| crystal | symmetry | case | functional | remark | result | experimental value |
|---|---|---|---|---|---|---|
| monoclinic PbMn(PO4)2 | #12 | - | r²SCAN+U | - | magnetic transition temperature (MFA) 21 K; Weiss temperature θW -23 K | - |
| Hf3Cu2Zn7 | R-3m | - | DFT-r2SCAN | - | total spin moment (SOC included) 2.20 μB per formula unit | - |
| monoclinic C24F16N2 | #14 | - | r²SCAN+rVV10 | - | CBM effective mass 6.23 m₀ | - |
| monoclinic BaSr2MnBr8 | #10 | - | r²SCAN+U+rVV10 | - | energy above the convex hull 91 meV atom⁻¹; mass density 3.95 g/cc | - |
| cubic K2ScRuO6 | #225 | - | MACE-MPA-0 (machine-learned potential) | - | incompressibility 123 GPa | - |
| triclinic C6H4ClNO2 | #1 | at 4 GPa | HSE06+D3(BJ) | - | computed minimum vertical band gap 4.226 eV | - |
| tetragonal Sr3Ga2O6 | #139 | - | DFT-PBEsol | - | lowest zone-center optical phonon frequency (negative if imaginary) 83.13 cm⁻¹ | - |
| hexagonal CdS (10-10) with a ZrSiO4 (100) overlayer | - | - | r²SCAN+rVV10 | - | interfacial work of separation 0.42 J/m²; shortest nearest-neighbor distance across the interface 2.29 Å; interfacial dipole -1.05 eV | - |
| tetragonal IrAl4Ge | #141 | - | DFT-r2SCAN | - | superconducting Tc (mu* = 0.10) 0.65 K; superconducting Tc (mu* = 0.16) 0.00 K | - |
| orthorhombic GaBF4 | #62 | free holes | HSE06+SOC | The holes are so heavy that they may hop rather than move in bands, which the calculation assumes | Seebeck coefficient α for a doping density of 1e+18/cm³ at 300 K 782 μV/K; Seebeck coefficient α for a doping density of 1e+19/cm³ at 300 K 584 μV/K; Seebeck coefficient α for a doping density of 1e+20/cm³ at 300 K 386 μV/K; Seebeck coefficient α for a doping density of 1e+21/cm³ at 300 K 188 μV/K | - |
| Zn4B6O12Se | I-43m | - | Boltzmann equation in the hybrid HSE06 | - | average phonon linewidth-to-frequency ratio at 300 K from the Boltzmann transport equation with HSE06 0.88 % | - |
| rhombohedral Ag3AsSe3 | #161 | - | DD-r²SCANH with spin-orbit coupling | - | computed electronic band gap 1.55 eV | - |
| hexagonal lutetium orthoborate (LuBO3) | #176 | - | PBE0 | - | computed Eg^dir 7.47 eV; mass density 6.45 g/cc; decomposition energy (negative if stable) 71 meV atom⁻¹ | LuBO3 (phase not stated): density 6.9 g/cm³ |
| monoclinic Sr2Pt2Bi | #15 | - | r²SCAN+rVV10 | - | EFG tensor eigenvalue Vzz for Sr 5.42 ×10²¹ V/m²; asymmetry parameter of the electric field gradient at Sr 0.77; size of the Sr NMR quadrupolar coupling CQ 39.9 MHz; highest NQR transition frequency for Sr 6.33 MHz; EFG tensor eigenvalue Vzz for Bi 33.6 ×10²¹ V/m²; asymmetry parameter of the electric field gradient at Bi 0.41 | - |
| triclinic NiV2O5 | #2 | - | r²SCAN+U | the magnetic order is undecided | largest atomic magnetic moment 1.67 μ_B; magnetisation μ0M 0.26 T; FM stabilisation energy against the most favourable competing order -2 meV per magnetic atom | - |
| rhombohedral Ca3Au2Ga7 | #166 | - | DFT-r2SCAN | - | density of states at the Fermi level 0.35 per eV per atom | - |
| rhombohedral Ir2Au3 | #166 | - | DFT-r2SCAN | - | formation enthalpy 0.16 eV/atom | - |
| monoclinic samarium oxymolybdate | - | - | DFT-r2SCAN | - | per-axis rms displacement of Sm atoms from equilibrium at 298 K 0.070 Å; per-axis rms displacement of Mo atoms from equilibrium at 298 K 0.067 Å; per-axis rms displacement of O atoms from equilibrium at 298 K 0.087 Å | - |
| orthorhombic La3TaO7 | #65 | - | DFT-r2SCAN | - | electron effective mass along the c axis 0.45 m₀; effective mass of electrons along the crystallographic b axis 3.0 m₀; conduction-band effective mass along a 4.3 m₀ | - |
| hexagonal EuPt | #194 | - | DFT-r2SCAN | - | lowest zone-center optical phonon frequency (negative if imaginary) 81.15 cm⁻¹ | - |
| CaLaY2Ru | P4/mmm | - | DFT-r2SCAN | - | real part ε1 of the complex permittivity for 633 nm light -3.6; imaginary part of the dielectric constant at a wavelength of 633 nm 14 | - |
| CaBe2Ge2-type ThNi2P2 | - | - | DFT-r2SCAN | - | first-neighbor distance r(Ni–P) 2.28 Å; first-neighbor distance r(Th–Ni) 3.02 Å | - |
| CoTeO4 | P2/m | - | r²SCAN+U+rVV10 | - | cobalt phonon band centre 204 cm⁻¹; tellurium phonon band centre 237 cm⁻¹; oxygen phonon band centre 467 cm⁻¹ | - |
| monoclinic Rb2SrThS4 | #10 | - | r²SCAN+rVV10 | - | m*_DOS (electrons) 0.92 m₀; effective density of states in the conduction band at 300 K 2.2e+19 per cm³; energy separation between the two lowest conduction bands 0.92 eV; hole effective mass mh* 1.3 m₀; hole DOS effective mass 1.6 m₀; effective density of states in the valence band at 300 K 5.3e+19 per cm³ | - |
| TiZrCrRu | P4mm | - | MACE-MPA-0 (machine-learned potential) | without LO-TO splitting | highest phonon wavenumber at q = 0 (without LO–TO splitting) 249 cm⁻¹ | - |
| orthorhombic Li5ReN4 | #59 | at 600 K | DFT-r2SCAN | - | phonon frequency below which 50% of the heat is carried 66 cm⁻¹; phonon frequency below which 90% of the heat is carried 139 cm⁻¹ | - |
| orthorhombic Ta3VIr2Co4 | #38 | - | PET-OMat-S (machine-learned potential) | - | incompressibility 240 GPa | - |
| tetragonal Y2PdPt3Ge4 | #115 | - | DFT-r2SCAN | - | Y 4d partial density of states at the Fermi level per eV per Y atom 0.70; Pd 4d partial density of states at the Fermi level per eV per Pd atom 0.37; Pt 5d partial density of states at the Fermi level per eV per Pt atom 0.33; Ge 4s partial density of states at the Fermi level per eV per Ge atom 0.083; Ge 4p partial density of states at the Fermi level per eV per Ge atom 0.36 | - |
| CaLa2Cu2O7 | I4/mmm | - | DFT-r2SCAN | - | m*_DOS (electrons) 1.9 m₀; effective density of states in the conduction band at 300 K 6.3e+19 per cm³; spacing of the two lowest conduction bands in the spin channel of the CBM 0.80 eV; hole effective mass mh* 0.45 m₀; hole DOS effective mass 2.4 m₀; effective density of states in the valence band at 300 K 9.3e+19 per cm³ | - |
| triclinic Ca2AsP7 | #1 | - | DFT-r2SCAN | - | average volume per atom 23.6 Å3/atom | - |
| monoclinic Eu3VO5(OH)3 | #11 | - | DFT-r2SCAN | - | mean Bader basin volume V_Bader of Eu 15.6 Å³; mean Bader basin volume V_Bader of V 6.9 Å³; mean Bader basin volume V_Bader of O 14.2 Å³; mean Bader basin volume V_Bader of H 2.4 Å³ | - |
| monoclinic SbTe2Se6 | #12 | - | r²SCAN+rVV10 | - | single-crystal elastic constant C44 12.1 GPa; single-crystal elastic constant C55 19.2 GPa; single-crystal elastic constant C66 17.5 GPa; single-crystal elastic constant C15 8.4 GPa; single-crystal elastic constant C25 5.9 GPa; single-crystal elastic constant C35 12.9 GPa | - |